Calculated properties

| Compound | Symmetry | Theory | Remark | Calculated smallest valence-to-conduction band separation at the same k-point [eV] |
|---|---|---|---|---|
| Li4UF8 | Pnma | HSE06 | - | 3.55 |
| RbTbCdBr6 | P-31c, trigonal | HSE06 | 4f levels left out | 4.66 |